Calculated properties

r2SCAN predicts that SnSc₆Se₅ (space group C2/m) has a ΔE_hull of 47 meV atom⁻¹, a cohesive energy per atom of 4.96 eV atom⁻¹, a total DOS at the Fermi energy of 0.52 per eV per atom, a Sommerfeld constant without mass enhancement of 14.6 mJ/(mol K²), a volumetric mass density of 5.10 g/cm³ and a formation energy with SOC of -1.617 eV atom⁻¹.
r2SCAN predicts that CoFeTi₂ (space group P4/mmm) has a ΔE_hull of 2 meV atom⁻¹, a cohesive energy per atom of 5.01 eV atom⁻¹, a total DOS at the Fermi energy of 0.44 per eV per atom, a Sommerfeld constant without mass enhancement of 4.12 mJ/(mol K²) and a volumetric mass density of 6.59 g/cm³.
r2SCAN predicts that Mg3NiPt2 (space group Cmmm) has a ΔE_hull of 39 meV atom⁻¹, a cohesive energy per atom of 4.17 eV atom⁻¹, a total DOS at the Fermi energy of 0.23 per eV per atom, a Sommerfeld constant without mass enhancement of 3.30 mJ/(mol K²), a volumetric mass density of 9.67 g/cm³ and a formation energy with SOC of -0.622 eV atom⁻¹.
r2SCAN gives Pd₁₂V₃Ti (space group P4/mmm) a ΔE_hull of 0.0 meV atom⁻¹, a cohesive energy per atom of 4.62 eV atom⁻¹, a total DOS at the Fermi energy of 0.49 per eV per atom, a Sommerfeld constant without mass enhancement of 18.2 mJ/(mol K²) and a volumetric mass density of 10.46 g/cm³.
r2SCAN gives Zn₂Pt₂Y (space group I4/mmm) a ΔE_hull of 18 meV atom⁻¹, a cohesive energy per atom of 4.57 eV atom⁻¹, a total DOS at the Fermi energy of 0.40 per eV per atom, a Sommerfeld constant without mass enhancement of 4.75 mJ/(mol K²), a volumetric mass density of 11.22 g/cm³ and a formation energy with SOC of -0.863 eV atom⁻¹.
r2SCAN predicts that ordered Pt₃In₀.₅Ga₀.₅ (space group P4/mmm) has a ΔE_hull of 14 meV atom⁻¹, a cohesive energy per atom of 5.36 eV atom⁻¹, a total DOS at the Fermi energy of 0.76 per eV per atom, a Sommerfeld constant without mass enhancement of 7.16 mJ/(mol K²), a volumetric mass density of 18.08 g/cm³ and a formation energy with SOC of -0.415 eV atom⁻¹.
r2SCAN gives Ti5Si (space group Cmmm) a ΔE_hull of 75 meV atom⁻¹, a cohesive energy per atom of 4.96 eV atom⁻¹, a total DOS at the Fermi energy of 0.73 per eV per atom, a Sommerfeld constant without mass enhancement of 10.38 mJ/(mol K²) and a volumetric mass density of 4.56 g/cm³.
r2SCAN predicts that Sc₆BBi₂ (space group Fm3̄m) has a ΔE_hull of 76 meV atom⁻¹, a cohesive energy per atom of 4.40 eV atom⁻¹, a total DOS at the Fermi energy of 0.65 per eV per atom, a Sommerfeld constant without mass enhancement of 13.86 mJ/(mol K²), a volumetric mass density of 5.84 g/cm³ and a formation energy with SOC of -0.487 eV atom⁻¹.
r2SCAN gives SnGaInAu₃ (space group P2₁/m) a ΔE_hull of 33 meV atom⁻¹, a cohesive energy per atom of 3.31 eV atom⁻¹, a total DOS at the Fermi energy of 0.30 per eV per atom, a Sommerfeld constant without mass enhancement of 4.26 mJ/(mol K²), a volumetric mass density of 12.12 g/cm³ and a formation energy with SOC of -0.190 eV atom⁻¹.
r2SCAN+rVV10 gives PdLa₂Te (space group Cmcm) a ΔE_hull of 85 meV atom⁻¹, a cohesive energy per atom of 5.10 eV atom⁻¹, a total DOS at the Fermi energy of 0.67 per eV per atom, a Sommerfeld constant without mass enhancement of 6.32 mJ/(mol K²), a volumetric mass density of 7.16 g/cm³ and a formation energy with SOC of -1.244 eV atom⁻¹.
r2SCAN gives Sc2Cu3Al5 (space group Cmc21) a ΔE_hull of 20 meV atom⁻¹, a cohesive energy per atom of 4.20 eV atom⁻¹, a total DOS at the Fermi energy of 0.37 per eV per atom, a Sommerfeld constant without mass enhancement of 8.8 mJ/(mol K²) and a volumetric mass density of 4.37 g/cm³.
r2SCAN+rVV10 gives In₃Sc₂YTe₆ (space group C2/m) a ΔE_hull of 25 meV atom⁻¹, a cohesive energy per atom of 4.01 eV atom⁻¹, a total DOS at the Fermi energy of 0.09 per eV per atom, a Sommerfeld constant without mass enhancement of 2.4 mJ/(mol K²), a volumetric mass density of 5.73 g/cm³ and a formation energy with SOC of -1.026 eV atom⁻¹.
r2SCAN predicts that Al₄AuPd₂Ni (space group R3̄m) has a ΔE_hull of 74 meV atom⁻¹, a cohesive energy per atom of 4.49 eV atom⁻¹, a total DOS at the Fermi energy of 0.27 per eV per atom, a Sommerfeld constant without mass enhancement of 5.04 mJ/(mol K²), a volumetric mass density of 8.50 g/cm³ and a formation energy with SOC of -0.670 eV atom⁻¹.
r2SCAN gives AlIn₂AuBa (space group I4mm) a ΔE_hull of 45 meV atom⁻¹, a cohesive energy per atom of 3.34 eV atom⁻¹, a total DOS at the Fermi energy of 0.42 per eV per atom, a Sommerfeld constant without mass enhancement of 5.00 mJ/(mol K²), a volumetric mass density of 7.53 g/cm³ and a formation energy with SOC of -0.582 eV atom⁻¹.
r2SCAN predicts that Sn₃InRh₂Ca₂ (space group Cm) has a ΔE_hull of 0.0 meV atom⁻¹, a cohesive energy per atom of 4.10 eV atom⁻¹, a total DOS at the Fermi energy of 0.39 per eV per atom, a Sommerfeld constant without mass enhancement of 7.36 mJ/(mol K²), a volumetric mass density of 7.07 g/cm³ and a formation energy with SOC of -0.691 eV atom⁻¹.
r2SCAN gives Al₃Ga₈Sr₃ (space group Immm) a ΔE_hull of 95 meV atom⁻¹, a cohesive energy per atom of 3.15 eV atom⁻¹, a total DOS at the Fermi energy of 0.34 per eV per atom, a Sommerfeld constant without mass enhancement of 11.3 mJ/(mol K²) and a volumetric mass density of 5.13 g/cm³.
r2SCAN gives ordered TiGe₀.₂₅Si₁.₇₅ (space group P1̄) a ΔE_hull of 21 meV atom⁻¹, a cohesive energy per atom of 5.13 eV atom⁻¹, a total DOS at the Fermi energy of 0.23 per eV per atom, a Sommerfeld constant without mass enhancement of 1.62 mJ/(mol K²) and a volumetric mass density of 4.42 g/cm³.
r2SCAN gives Sc5Ni2PtIn2 (space group P4/mbm) a ΔE_hull of 63 meV atom⁻¹, a cohesive energy per atom of 4.64 eV atom⁻¹, a total DOS at the Fermi energy of 0.64 per eV per atom, a Sommerfeld constant without mass enhancement of 15.1 mJ/(mol K²), a volumetric mass density of 6.62 g/cm³ and a formation energy with SOC of -0.649 eV atom⁻¹.
r2SCAN predicts that InZr₂HfB (space group P4/mmm) has a ΔE_hull of 45 meV atom⁻¹, a cohesive energy per atom of 5.75 eV atom⁻¹, a total DOS at the Fermi energy of 0.51 per eV per atom, a Sommerfeld constant without mass enhancement of 6.05 mJ/(mol K²), a volumetric mass density of 8.12 g/cm³ and a formation energy with SOC of -0.488 eV atom⁻¹.
r2SCAN gives La2Pd5Pt (space group Pbam) a ΔE_hull of 15 meV atom⁻¹, a cohesive energy per atom of 5.10 eV atom⁻¹, a total DOS at the Fermi energy of 0.24 per eV per atom, a Sommerfeld constant without mass enhancement of 4.64 mJ/(mol K²), a volumetric mass density of 11.23 g/cm³ and a formation energy with SOC of -0.828 eV atom⁻¹.
r2SCAN predicts that Pt₃Ca₃Ge (space group C2/m) has a ΔE_hull of 68 meV atom⁻¹, a cohesive energy per atom of 4.83 eV atom⁻¹, a total DOS at the Fermi energy of 0.39 per eV per atom, a Sommerfeld constant without mass enhancement of 6.44 mJ/(mol K²), a volumetric mass density of 8.38 g/cm³ and a formation energy with SOC of -0.911 eV atom⁻¹.
r2SCAN predicts that PrPdIn (space group P-62m) has a ΔE_hull of 0.0 meV atom⁻¹, a total DOS at the Fermi energy of 0.90 per eV per atom, a Sommerfeld constant without mass enhancement of 6.33 mJ/(mol K²) and a volumetric mass density of 8.50 g/cm³.
r2SCAN predicts that MgYSi (space group P6̄2m) has a ΔE_hull of 93 meV atom⁻¹, a cohesive energy per atom of 4.06 eV atom⁻¹, a total DOS at the Fermi energy of 0.39 per eV per atom, a Sommerfeld constant without mass enhancement of 2.76 mJ/(mol K²) and a volumetric mass density of 3.62 g/cm³.
r2SCAN predicts that Fe₄WNb (space group F4̄3m) has a ΔE_hull of 81 meV atom⁻¹, a cohesive energy per atom of 5.46 eV atom⁻¹, a total DOS at the Fermi energy of 0.59 per eV per atom, a Sommerfeld constant without mass enhancement of 8.34 mJ/(mol K²), a volumetric mass density of 10.45 g/cm³ and a formation energy with SOC of 0.058 eV atom⁻¹.